Simulation summary

According to r2SCAN with HSE06 band edges, O vacancy in Li2TaNbO6 [R3] (site 9b at 0.05 0.34 0.78) (remark: further charges may be stable) has a free-to-bound emission linewidth at 300 K (hole capture in charge state +1) of 0.62 eV.
According to r2SCAN with HSE06 band edges, O vacancy in LiTa3O8 [C2/c] (site 8f at 0.15 0.05 0.06) (remark: further charges may be stable) has a free-to-bound emission linewidth at 300 K (hole capture in charge state +1) of 0.75 eV.
At the r2SCAN with HSE06 band edges level, Ni replacing Zr in ferroelectric orthorhombic O2Zr (remark: further charges may be stable) shows an emission bandwidth at 300 K for electron capture by a center of charge -1 of 0.67 eV.
According to r2SCAN with HSE06 band edges, O vacancy in Al2O3 [Pna21] (site 4a at 0.02 0.17 0.14) has an emission bandwidth at 300 K for electron capture by a center of charge +1 of 0.94 eV.